Calculated properties

Calculations on the (100) surface of Cs2SnCl4Br2 (I4/mmm) (15.0 Å film) with HSEsol yield a surface electron affinity of 4.25 eV.
Calculations on a freestanding sheet of triclinic CuC$_{3}$NH$_{4}$I (P-1, No. 2) (layer count 1) with HSE06+D3 yield a surface electron affinity of 3.14 eV.
With HSE, we obtain for tetragonal AgGaSe$_{4}$Zn$_{2}$ (001) (I-42m, No. 121) (outermost layer a half layer of Zn, subsurface 2 Se, from the bulk band edges) a surface electron affinity of 4.03 eV.
Calculations on rhombohedral Al$_{2}$B$_{2}$BaO$_{7}$ (10-14) (R32, No. 155) (outermost layer AlO, subsurface O, from the bulk band edges) with HSE yield a surface electron affinity of 0.90 eV.
With r²SCAN, we obtain for tetragonal Bi$_{2}$CuO$_{4}$ (001) (P4/ncc, No. 130) (outermost layer CuO$_{4}$, subsurface 4 Bi, from the bulk band edges) a surface electron affinity of 3.54 eV.
With HSE, we obtain for triclinic Ba$_{4}$Bi$_{2}$O$_{9}$ (10-2) (P-1, No. 2) (outermost layer O, subsurface Ba$_{2}$Bi$_{4}$O$_{8}$, from the bulk band edges) a surface electron affinity of 3.45 eV.
Calculations on tetragonal AlGaSe$_{4}$Sr (101) (P4/nbm, No. 125) (slab thickness = 4.8 Å) with r²SCAN+rVV10 yield a surface electron affinity of 3.04 eV.
With r²SCAN+rVV10, we obtain for tetragonal AlGaSb$_{2}$ (001) (P-4m2, No. 115) (outermost layer a half layer of Ga, subsurface Sb, from the bulk band edges) a surface electron affinity of 3.93 eV.
Calculations on the BeHgZnTe3(010) surface (Imm2, #44) (film 8.5 angstroms in thickness) with GGA-PBEsol yield a surface electron affinity of 3.66 eV.
Calculations on the (101) surface of ZnBeGe2N4 (I-4) (ending in half a plane of Zn over N, from the bulk band edges) with r²SCAN yield a surface electron affinity of 3.22 eV.
With GGA-PBEsol, we obtain for trigonal AlAsGaP (11-20) (P3m1, No. 156) (slab thickness = 3.9 Å) a surface electron affinity of 3.81 eV.
With r²SCAN+rVV10, we obtain for orthorhombic F$_{4}$Te (102) (P2$_{1}$2$_{1}$2$_{1}$, No. 19) (outermost layer F, subsurface a half layer of F, TeF$_{3}$ (out of Te$_{2}$F$_{3}$), F, F, Te$_{2}$F$_{2}$ (out of Te$_{2}$F$_{3}$), F, a half layer of F and F, from the bulk band edges) a surface electron affinity of 3.60 eV.